First-principles data

r²SCAN gives TiP [P63/mmc] a cell volume V (Z = 4) of 123.8 Å³ and a volume per atom of 15.47 Å³.
AM05 gives FeSO4 [Pnma] a unit cell volume of 283.2 Å³ and a number of atoms in the cell of 24.
r2SCAN+rVV10 gives N2H8Br4 [Cmce] a cell volume (56 atoms) of 927.4 Å³.
GGA-PBE gives CaCu5-type Co5La a unit cell volume (6 atoms) of 86.90 Å³.